Computed values

TaNi7 (P-6m2, #187) | MACE-MPA-0 (machine-learned potential) | unit cell volume: 93.47 Å³ | number of formula units Z: 1
Au2Ag6Bi (Immm) | r2SCAN | unit cell volume (Z = 2): 338.5 Å³
Cr3S4-type FeTi2S4 (C2/m) | SevenNet-0 (machine-learned potential) | conventional cell volume: 220.1 Å³ | number of formula units Z: 2
MnCu6Zn (P-6m2, #187) | r2SCAN | cell volume V: 97.04 Å³ | number of atoms in the cell: 8 | volume per atom: 12.13 Å³
BaSiSe3 (C2/m, #12) | MACE-MPA-0 (machine-learned potential) | cell volume: 615.1 Å³ | number of formula units Z: 4
Si2ON2 (Cmc21, #36) | r2SCAN | cell volume: 237.0 Å³ | number of atoms in the cell: 20
NiCu4 (C2/m, #12) | HSE06 | volume of the unit cell (10 atoms): 116.0 Å³
EuCu2Ga2 (P4/nmm, #129) | HSE12 | unit cell volume (10 atoms): 189.8 Å³
Hf2NP (R-3m, #166) | RPBE | unit cell volume (hexagonal axes, Z = 3): 179.7 Å³ | volume per atom: 14.97 Å³
Na2ReI6 (P-31m) | r²SCAN+rVV10 (remark: not the ground state) | cell volume V: 336.4 Å³ | number of atoms in the cell: 9 | volume per atom: 37.38 Å³
wurtzite AgI | PBEsol+D3 | cell volume: 129.1 Å³ | number of atoms in the cell: 4
InGaN2 (R-3m, #166) | MACE-MPA-0+D3(BJ) (machine-learned potential) | unit cell volume (hexagonal axes): 132.4 Å³ | number of formula units Z: 3 | volume per atom: 11.04 Å³